Computed values

Compound & Symmetry & System & Functional & Remark & H$_2$O dissociation barrier starting from the gas-phase molecule at the r2SCAN level [eV] \\
\hline
FeTi & Pm$\bar{3}$m & (110) surface & r²SCAN & on (110), with the saddle 0.69 eV below the gas & 0.00 \\